crystal; space group; theory; result
Pb₂SrGeTe₄; P2/m, no. 10; r²SCAN+rVV10; "hole mass (along [10−1]) 0.35 m_e; hole mass (along b) 0.40 m_e; hole mass (along [101]) 0.46 m_e"
Sn₂Cr₃Mn₃O₁₆; Cm, no. 8; r²SCAN+U; net magnetic moment 0.62 μB/atom